Crystal, Space group, Theory, Energy separation between the spin-up and spin-down valence band maxima [eV], Spin splitting between the conduction band edges [eV]
U3NaCs3Se8, No. 166, r²SCAN+rVV10, 1.02, 0.99
ZnNiSnO9P2, No. 62, r²SCAN+U, 0.56, 0.02
V(PO4)F, P-1, r²SCAN+U, 0.90, 0.88
SnCrMgLaO6, No. 7, r²SCAN+U, 1.23, 0.44
Li4Fe3Nb2V3O16, P1, r²SCAN+U, 0.02, 0.21
C16H32CoN2O16P4, No. 2, r²SCAN+rVV10, 1.04, 1.40
Cr5KSe8, No. 12, r2SCAN, 0.31, 0.68
CsYMnCl6, P312, r²SCAN+U+rVV10, 1.06, 0.05
CuP3O9, No. 9, r2SCAN, 0.08, 5.29
NpNaRb2Br6, No. 14, r²SCAN+U, 1.61, 0.80
Sn2MnLa6S14, No. 143, r2SCAN, 0.54, 0.08
PuTh3O8, No. 166, r²SCAN+U, 0.75, 0.96
CrN3H9Br3, No. 2, r²SCAN+U+rVV10, 0.03, 1.38
NaYbP2O7, P21/c, r2SCAN, 0.37, 4.77
FeCoLaCaO6, No. 7, r²SCAN+U, 0.55, 0.47
Mn2Mg3Si4O14, No. 15, r²SCAN+U, 0.57, 1.18
Sc2CeCs3S6, No. 12, r²SCAN+rVV10, 1.93, 0.04
Ca(VO)2(PO4)2, Fdd2, r²SCAN+U, 1.39, 0.84
AlGdCO, No. 166, r2SCAN, 0.45, 0.47
Ni(NO3)2·2H2O, No. 14, r²SCAN+U+rVV10, 0.60, 0.07
MgMn5Ti(PO4)6, P1, r²SCAN+U, 0.32, 1.82
Co2(OH)3Br, C2/m, r²SCAN+U, 0.41, 0.01
Gd3La13O24, No. 1, r2SCAN, 0.04, 0.00
CuYEuSeS2, No. 63, r2SCAN, 1.22, 0.05
C12H14Cl6N2Pu, No. 2, r²SCAN+rVV10, 0.66, 1.02
PaInNaBr6, No. 163, r²SCAN+rVV10, 0.87, 0.42
VPaLiO5, No. 15, r2SCAN, 3.21, 0.51
CuSb3(PO4)6, R3, r2SCAN, 0.09, 2.08
CrK2CsF6, No. 14, r²SCAN+U, 2.23, 0.70
GdC6N9, No. 63, r2SCAN, 0.01, 0.20
Nb5CeK2O15, No. 127, r²SCAN+U, 1.86, 0.01